According to PBEsol, HgZn2O3 (Fdd2, No. 43) has a formation enthalpy of -1.03 eV atom⁻¹.
At the r2SCAN+U level, Mn5CrO8 (C2/m, No. 12) shows a formation enthalpy of -2.12 eV atom⁻¹.
According to r2SCAN, ScAuZn3 (Imm2) has a formation enthalpy of -0.37 eV atom⁻¹.
According to r2SCAN, YNi3P2 (C2/m, No. 12) has a formation enthalpy of -0.98 eV atom⁻¹.
According to r2SCAN, Ta4Nb7Mo (I4/mmm, No. 139) has a formation enthalpy of -0.02 eV atom⁻¹.
According to SevenNet-0 (machine-learned potential), NbWS2Se2 (Pm, No. 6) (remark: doubtful: it includes the strain energy of another functional's geometry) has a formation enthalpy of -0.80 eV atom⁻¹.
At the vdW-DF level, MgZn7Te8 (I-42m, No. 121) (remark: doubtful: it includes the strain energy of another functional's geometry) shows a formation enthalpy of -0.44 eV atom⁻¹.
At the r2SCAN+rVV10 level, Rb4AuBr7 (C2/m, No. 12) shows a formation enthalpy of -1.35 eV atom⁻¹.
At the r2SCAN level, BeZrN2 (P3m1) shows a formation enthalpy of -1.37 eV atom⁻¹.
At the r2SCAN level, K2Pb(CO3)2 (R-3m, No. 166) shows a formation enthalpy of -1.71 eV atom⁻¹.
According to r2SCAN, CsYCdSe3 (Cmcm, No. 63) has a formation enthalpy of -1.61 eV atom⁻¹.
At the PBEsol level, LuVO4 (P2/c, No. 13) shows a formation enthalpy of -2.97 eV atom⁻¹.